With SCAN, we obtain for rhombohedral SrCu2Ga in R-3m a formation energy of -0.32 eV/atom.
With r2SCAN+SOC, we obtain for In4SeS in R-3m (at 4 GPa) a theoretical E_gap of 0.00 eV.
Calculations on orthorhombic La6ScAg5 in Cmmm with r²SCAN yield an intensity reflection coefficient at 450 nm of 45 %, an intensity reflection coefficient at 550 nm of 54 %, an intensity reflection coefficient at 633 nm of 57 % and an intensity reflection coefficient at 650 nm of 57 %.
With r²SCAN, we obtain for tetragonal CeNi9Si4 in I4/mcm an imaginary part of the interband dielectric function at 3 eV of 11 and an imaginary part of the interband dielectric function at 5 eV of 7.9.
With r2SCAN+SOC, we obtain for Co4Ni3 in Immm a μ₀M_spin of 1.48 T.
Calculations on cubic Ag3Sn in Fm-3m with r²SCAN yield a real part of the relative permittivity at 633 nm of -5.9 and an ε″(633 nm) of 29.
Calculations on monoclinic Y4AsPS2 in P2/m with r²SCAN yield a Fermi-level density of states of 0.32 per eV per atom.
Calculations on monoclinic Ba3Cu2PuO9 in C2/m with r²SCAN yield a magnetization M of 0.00 Bohr magnetons per atom.
With r²SCAN, we obtain for Na3P3O6N3H3·H2O in C2 a shear modulus of elasticity of 21.5 GPa, a Young's modulus of elasticity of 54.7 GPa, a Poisson ratio of 0.27, a density of 2.40 g/cm³, an inverse volume compressibility of 40.2 GPa and a universal anisotropy index A^U of 0.24.
Calculations on monoclinic ErCu(TeO3)2Cl in P21/c with r2SCAN+U yield a total magnetic moment μ_tot excluding 4f electrons of 0.00 μB per formula unit.
With r²SCAN, we obtain for orthorhombic TlAuS in Cmcm a magnetization M of 0.00 Bohr magnetons per atom.
With r2SCAN+rVV10, we obtain for tetragonal MoSb in P4/nmm an average imaginary part of the interband relative permittivity (800–2500 nm) of 14.
Calculations on a-Co66B28C6 with r²SCAN (remark: a learned potential made the glass; this method failed its lab check) yield a phonon thermal conductivity at 300 K of 0.89 W m-1 K-1.
Calculations on Ca3MgPd2 in Immm with r²SCAN yield a cell volume per atom of 25.1 A^3/atom.
Calculations on electrons in Ba2ZrS4 in I4/mmm with HSE06+SOC yield a (S²σ/τ)_max at T = 300 K of 7.4 ×10¹⁰ W/(m K² s), a (S²σ/τ)_max at T = 600 K of 14 ×10¹⁰ W/(m K² s) and a (S²σ/τ)_max at T = 900 K of 20 ×10¹⁰ W/(m K² s).
With r2SCAN+rVV10 with HSE06 band edges, we obtain for the Mo self-interstitial in monoclinic ZrMo2O8 in C2/m (remark: further charges may be stable) an unpaired electron number in the q = +6 state of 0.00, an unpaired electron number in the q = +5 state of 1, an unpaired electron number in the q = +4 state of 0.00, an unpaired electron number in the q = +3 state of 1, an unpaired electron number in the q = +2 state of 0.00 and an unpaired electron number in the q = +1 state of 1.